compound; space group; functional; surface energy [J/m2]
KYTe2 (10-14) surface; R-3m; r2SCAN meta-GGA; 0.31